Computed values

| Compound | Symmetry | Method | Result |
|---|---|---|---|
| triclinic Au5In2Ge | P1 | r²SCAN | electrons per atom (filled shells, Ge 4s) 1.8; band centre from the Fermi level (filled shells, Ge 4s) -7.96 eV; electrons per atom (filled shells, Ge 4p) 2.6; band centre from the Fermi level (filled shells, Ge 4p) -3.81 eV |
| orthorhombic BaSrYBiO6 | P222 | r²SCAN | hole mass (along a) 2.6 m_e; hole mass (along b) 2.8 m_e; hole mass (along c) 5.7 m_e |
| Sr5Ga2Sn5 | C2/m | r²SCAN | interband ε2 (3 eV) 9.0; interband ε2 (5 eV) 5.8 |
| orthorhombic Sc5CoAg2 | Pbam | r²SCAN | states at the Fermi level 0.80 per eV per atom |